Calculated properties

When Ra4PoI5 in Immm is calculated with r²SCAN+rVV10, the volume-normalized absorption cross section of a small nanosphere in water (400–700 nm) is 1.3 μm²/μm³ and the volume-normalized absorption cross section of a small nanosphere in water (700–1350 nm) is 8.0 μm²/μm³.
When Ga3AuSr4 in Pmm2 is calculated with r2SCAN, the volume-normalized absorption cross section of a small nanosphere in water (400–700 nm) is 28 μm²/μm³ and the volume-normalized absorption cross section of a small nanosphere in water (700–1350 nm) is 8.9 μm²/μm³.
We ran r2SCAN on SnNi4Sr2Sb3 in P-4m2 and found that its volume-normalized absorption cross section of a small nanosphere in water (400–700 nm) is 24 μm²/μm³ and its volume-normalized absorption cross section of a small nanosphere in water (700–1350 nm) is 8.8 μm²/μm³.
When Ga9Rh2Ca in P6/mmm is calculated with r2SCAN, the volume-normalized absorption cross section of a small nanosphere in water (400–700 nm) is 9.6 μm²/μm³ and the volume-normalized absorption cross section of a small nanosphere in water (700–1350 nm) is 2.5 μm²/μm³.